WNb (Fd-3m) by PET-OMat-S (machine-learned potential) → E_form -0.04 eV per atom
Sr2Ni3CuSb4 (P-4m2) by r2SCAN meta-GGA → Ni 3d orbital occupancy per atom 9.0, centroid of the occupied Ni 3d PDOS (EF = 0) -1.76 eV, Cu 3d orbital occupancy per atom 9.8, centroid of the occupied Cu 3d PDOS (EF = 0) -3.15 eV, Sb 5s orbital occupancy per atom 1.7, centroid of the occupied Sb 5s PDOS (EF = 0) -9.78 eV
AuIn2(111)–single-layer arsenene interface by r2SCAN+rVV10 → rigid work of separation 0.499 J/m^2, out-of-plane spacing between the 2D layer and the electrode 2.67 Å, contact work function 4.23 eV, E_vac(with sheet) − E_vac(without sheet) 0.0731 eV
CoPt5Sb (P4/mmm) by r2SCAN meta-GGA → magnitude of the Sb quadrupole coupling constant 51.4 MHz, highest Sb NQR frequency 15.4 MHz
TbBi2O4I (P4/mmm) by r2SCAN meta-GGA → Bi–O nearest-neighbor distance 2.24 Å, Tb–O nearest-neighbor distance 2.40 Å, Bi–I nearest-neighbor distance 3.65 Å
Nb3Cu4Si4 (Immm) by r2SCAN meta-GGA → imaginary dielectric function ε2 (interband only) at 3 eV 21, imaginary dielectric function ε2 (interband only) at 5 eV 11
Pd5Pt4Si4 (I4/m) by r2SCAN meta-GGA → density of electronic states at εF 0.23 per eV per atom
W2SeTe3 (P21/m), nanosheet, 1L nanosheet by GW (G0W0 from PBEsol) → calculated lowest direct bandgap 1.830 eV
PuHCl6 (C2/c) by r2SCAN+rVV10 shifted to the HSE06 gap → calculated excess of the optical onset over the energy gap 0.23 eV, direct-transition absorption onset at α = 10 × 10⁴ cm⁻¹ 2.52 eV, coefficient of direct absorption for 589 nm light 0.34 per μm, η_max of an ideal 0.5 μm thick solar cell (direct transitions only) 17.0 %
SiTeSe (P21/c) by r2SCAN+D4 → E_form -0.29 eV per atom
Al4SnSe7 (Pmn21) by r2SCAN+rVV10 → mh* along a 1.8 m₀, m*h,∥c 1.9 m₀, m*h,b 9.0 m₀
Na2B2Se7 (C2/c) by r2SCAN meta-GGA → effective hole mass along a direction tilted 10° from the c axis 1.2 m₀, m*h,b 1.7 m₀, hole effective mass at 10° from the a* axis 4.9 m₀
TiSi2(111) (Fddd) grown on Si3N4(10-10) (P31c) by r2SCAN+rVV10 (remark: this method failed a lab check: work of separation) → work of separation per unit area 2.00 J/m^2
Rb2Ni2PtS4 (Fmmm) by r2SCAN meta-GGA → S 3p orbital occupancy per atom 4.7, barycentre of the filled part of the S 3p band referenced to the valence band edge Ev -3.60 eV
MnRhIrPt (Pmmm) by r2SCAN meta-GGA → Mn spin moment magnitude (with SOC) 3.76 μ_B
Cd5TeSe4 (P3m1) by r2SCAN+rVV10 → energy above the ground-state hull 12 meV atom⁻¹, energy of cohesion 2.67 eV per atom, mass density 5.64 g/cm3, ΔEf with SOC -0.669 eV per atom
ScPt5 (P-62m) by r2SCAN meta-GGA → ρ × λ (worst axis) 10.9 ×10⁻¹⁶ Ω m²
L12 TaRh3 by DFT-LDA → lowest optical phonon frequency at Γ (imaginary shown as negative) 134.4 cm-1
In3B3As4Sb2 (P3m1) by AM05 → calculated energy gap 0.00 eV
NiPd3S4 (P42/m), conduction-band electrons by HSE06 with spin–orbit coupling → Seebeck coefficient at 600 K and a carrier concentration of 1e+18 cm⁻³ -545 μV K⁻¹, Seebeck coefficient at 600 K and a carrier concentration of 1e+19 cm⁻³ -348 μV K⁻¹, Seebeck coefficient at 600 K and a carrier concentration of 1e+20 cm⁻³ -158 μV K⁻¹, Seebeck coefficient at 600 K and a carrier concentration of 1e+21 cm⁻³ -61 μV K⁻¹
Sr2Ga2Ge (C2/m), (010) surface, 8.4 Å film by optPBE-vdW → near-Fermi-level density of states (DOS, window half-width ≈ 0.2 eV) 0.683 states/eV per atom
crystalline NbTiC2 on top of a-ZrO2 by r2SCAN with HSE06 band edges (remark: a learned potential made the glass; doubtful) → Schottky barrier height for holes 3.858 eV
ScGe2 (I41/amd) by r2SCAN meta-GGA → electric field gradient (EFG) Vzz at scandium nuclei -0.57 ×10²¹ V/m², EFG asymmetry parameter η at the Sc site 0.79, magnitude of the Sc quadrupole coupling constant 3.03 MHz, highest Sc NQR frequency 0.606 MHz
Ni2InSn2 (Pmmn) by r2SCAN meta-GGA → CIELAB lightness L* 82, color coordinate a* -1, b* coordinate in CIELAB colour space 13, C* 13
Pt3SO5 (R3) by rVV10 → average electron effective mass 0.88 m₀
Ba3LaMo3O12 (P-1) by r2SCAN+U → largest site-resolved magnetic moment 1.59 μ_B, ferromagnetic stabilization energy relative to the lowest competing magnetic order -34 meV per magnetic atom
aluminium nitride (AlN) (Fm-3m), uniaxial [110] strain of -1% by WC → hole effective mass (harmonic mean over directions) 0.600 m₀
KZn4AsP2 (R-3m) by r2SCAN meta-GGA → r²SCAN energy gap without spin-orbit interaction 0.79 eV
Y3Ge5(0001)/Ge(111) contact with Si dopant atoms on interfacial Ge sites, impurity sheet density 1.2×10¹⁴ cm⁻² by HSE06 hybrid DFT (remark: an idealized interface; the same calculation in r2SCAN failed its lab check) → E(impurity at interface) − E(impurity in bulk Ge) -0.01 eV, E(solute at interface) − E(solute in bulk Y3Ge5) -0.01 eV, partitioning energy (bulk Y3Ge5 minus bulk Ge) 0.00 eV
MnIn2F5 (Pbcn) by r2SCAN+U → Mn 3d orbital occupancy per atom 5.1, centroid of the occupied Mn 3d PDOS (EF = 0) -4.20 eV, In 5s orbital occupancy per atom 1.2, centroid of the occupied In 5s PDOS (EF = 0) -4.08 eV, In 5p orbital occupancy per atom 0.7, centroid of the occupied In 5p PDOS (EF = 0) -5.34 eV
Re2Ir3Zn (P4/mmm) by optB88-vdW (remark: doubtful: it includes the strain energy of another functional's geometry) → E_form -0.21 eV per atom
Ti2ZnB2 (Cmmm) by r2SCAN meta-GGA → room-temperature resistivity 14.7 μΩ-cm